Computed values

Si: the Si(001) surface with 1 B, 4 P and 1 H added, structure 0b4e5b by PBEsol → ΔE vs. initial structure 0.76 eV